{"formula": "tetragonal Ti₂TcFe", "sg": "P4/mmm", "case": "(211) facet", "xc": "r2SCAN meta-GGA", "γ_surf [J/m^2]": 2.7}
{"formula": "triclinic (ClF₂)(PF₆)", "sg": "P1̄", "case": "(101) facet", "xc": "r²SCAN+rVV10", "remark": "may be polar", "γ_surf [J/m^2]": 0.3}
{"formula": "monoclinic YMnSiO₅", "sg": "C2/c", "case": "(100) facet", "xc": "r2SCAN meta-GGA", "γ_surf [J/m^2]": 0.7}
{"formula": "trigonal PdAuBi₂", "sg": "P3̄m1", "case": "(0001) facet, top layer half a layer of Au, then Bi", "xc": "r2SCAN meta-GGA", "γ_surf [J/m^2]": 0.8}
{"formula": "monoclinic K₂PbSnBr₂Cl₄", "sg": "P2₁/m", "case": "(101̄) facet", "xc": "r²SCAN+rVV10", "γ_surf [J/m^2]": 0.2}
{"formula": "triclinic Ag₂Mo₂O₇", "case": "(110) facet", "xc": "r2SCAN meta-GGA", "γ_surf [J/m^2]": 0.2}
{"formula": "orthorhombic Ba2SiO4", "sg": "Pnma", "case": "(001) surface, ending in Ba over 2 O", "xc": "r2SCAN meta-GGA", "γ_surf [J/m^2]": 0.7}
{"formula": "trigonal Au₃Bi₅Sb", "sg": "P31m", "case": "(101̄0) facet, 5.9 Å slab", "xc": "r2SCAN meta-GGA", "remark": "doubtful: it includes the strain energy of another functional's geometry", "γ_surf [J/m^2]": 0.4}
{"formula": "Na12Nb4O15(O2)", "sg": "P1", "case": "(-111) surface", "xc": "r2SCAN meta-GGA", "γ_surf [J/m^2]": 0.4}
{"formula": "monoclinic SrFe₃O(PO₄)₃", "sg": "P2₁/m", "case": "(101̄) facet, top layer SrO, then P", "xc": "r²SCAN+U", "γ_surf [J/m^2]": 2.0}
{"formula": "monoclinic AlIr₂O₆", "sg": "C2/m", "case": "(101̄) facet", "xc": "r2SCAN meta-GGA", "γ_surf [J/m^2]": 1.6}
{"formula": "tetradymite-type Sb₂Te₂Se", "case": "(0001) facet", "xc": "r²SCAN+D4", "γ_surf [J/m^2]": 0.1}
{"formula": "rock-salt NaBr", "sg": "Fm3̄m", "case": "(110) facet, top layer half a layer of NaBr, then NaBr", "xc": "r²SCAN+rVV10", "γ_surf [J/m^2]": 0.3, "lab value": "NaBr (Fm-3m): surface energy = 0.178 J/m² ((001) face, extrapolated to 0 K, cleavage or contact angle)"}
{"formula": "rhombohedral Ca₃Ge₂", "sg": "R3̄", "case": "(0001) facet", "xc": "r2SCAN meta-GGA", "remark": "may be polar", "γ_surf [J/m^2]": 0.8}
{"formula": "GeSi3", "sg": "P-4m2", "case": "(100) surface, ending in half a plane of Si over GeSi", "xc": "r2SCAN meta-GGA", "γ_surf [J/m^2]": 1.7}
{"formula": "Ta3N", "sg": "P6322", "case": "(10-12) surface", "xc": "r2SCAN meta-GGA", "γ_surf [J/m^2]": 2.9}
{"formula": "tetragonal CdZnSi₂As₄", "sg": "I4̄", "case": "(101) facet", "xc": "r2SCAN meta-GGA", "γ_surf [J/m^2]": 0.7}
{"formula": "triclinic CuFe₂GeC₂O₄F₁₂", "sg": "P1̄", "case": "(001) facet", "xc": "r²SCAN+rVV10", "γ_surf [J/m^2]": 0.1}
{"formula": "wurtsalt ZnZrN₂", "sg": "P3m1", "case": "(101̄3) facet", "xc": "r2SCAN meta-GGA", "remark": "may be polar", "γ_surf [J/m^2]": 1.6}
{"formula": "hexagonal TiC", "sg": "P6₃/mmc", "case": "(101̄1) facet", "xc": "r2SCAN meta-GGA", "γ_surf [J/m^2]": 2.6, "lab value": "TiC (Fm-3m): mean surface energy = 1.19 J/m² (face)"}
{"formula": "L21 AgAuZn₂", "case": "(110) facet, top layer AgAuZn₂, then AgAuZn₂", "xc": "r2SCAN meta-GGA", "γ_surf [J/m^2]": 0.9}
{"formula": "orthorhombic Cs₅SiBiAs₂", "sg": "Pnma", "case": "(101) facet", "xc": "r2SCAN meta-GGA", "γ_surf [J/m^2]": 0.2}
{"formula": "orthorhombic Sc₆InS₄", "sg": "Cmcm", "case": "(100) facet, top layer Sc₆InS₄, then Sc₆InS₄", "xc": "r2SCAN meta-GGA", "γ_surf [J/m^2]": 1.3}
{"formula": "orthorhombic perovskite LaGaO₃", "case": "(120) facet", "xc": "r2SCAN meta-GGA", "γ_surf [J/m^2]": 1.3}